Formula	Space group	Theory	Result
PbHfO3	P4mm	GGA-PBEsol	cell volume 70.05 Å³; number of atoms in the cell 5
B2 IrAl	Pm-3m	r2SCAN+rVV10	cell volume (2 atoms) 26.71 Å³; volume per atom 13.36 Å³
ZnBeTe2	Pmn2_1	r²SCAN	cell volume (16 atoms) 409.1 Å³
CsK3Cu2As2	Pm	r2SCAN+rVV10	cell volume (8 atoms) 230.6 Å³
spinel CdCr2S4	Fd-3m	BLYP	cell volume (Z = 8) 1159 Å³
Li4NiPtO6	C2	r2SCAN+U	cell volume (24 atoms) 205.2 Å³
Rb2NaAgTiSe4	C222	r²SCAN	cell volume 569.6 Å³; number of atoms in the cell 18
Na6Zn5Mo11N22	P3m1	r2SCAN+rVV10	cell volume 467.7 Å³; number of atoms in the cell 44; volume per atom 10.63 Å³
LaTi2CoIr	Cmcm	r²SCAN	cell volume 375.4 Å³; number of formula units Z 4
witherite (BaCO3)	Pnma	PBE0	cell volume (Z = 4) 308.2 Å³
TiTaO4	Cmmm	SevenNet-l3i5 (machine-learned potential)	cell volume 137.6 Å³; number of formula units Z 2
Sc2Zr2CoNiZn2	I4mm	PET-OMat-S (machine-learned potential)	cell volume 277.4 Å³; number of atoms in the cell 16
Mg2SSe	Fmmm	PET-MAD-S 1.6 (machine-learned potential)	cell volume 1222 Å³; number of formula units Z 16
TiTc3	Fm-3m	GGA-PBE	cell volume (16 atoms) 235.5 Å³
In2Ga2AlN5	I-4m2	GGA-PBEsol	cell volume 253.8 Å³; number of formula units Z 2
La2NiGaSi2	Imm2	r²SCAN	cell volume (12 atoms) 258.4 Å³
Pt8SeS7	P1	r²SCAN	cell volume (16 atoms) 280.6 Å³; volume per atom 17.53 Å³
MgReSbBi	I4/mmm	GGA-PBEsol	cell volume (Z = 4) 355.2 Å³
CeNi4Pb	F-43m	r²SCAN	cell volume (Z = 4) 361.0 Å³
CsRbAu2	Fm-3m	r2SCAN+rVV10	cell volume 564.1 Å³; number of atoms in the cell 16; volume per atom 35.25 Å³
InAlO3	P63/mmc	MACE-MPA-0 (machine-learned potential)	cell volume 112.3 Å³; number of formula units Z 2
InSiTe3	P-31m	vdW-DF3-opt1	cell volume 307.4 Å³; number of atoms in the cell 10
B6N5P	Cm	GFN1-xTB (tight binding)	cell volume (Z = 2) 165.2 Å³; volume per atom 6.885 Å³
TaMoN2	R-3m	r²SCAN	cell volume (hexagonal axes, 12 atoms) 125.1 Å³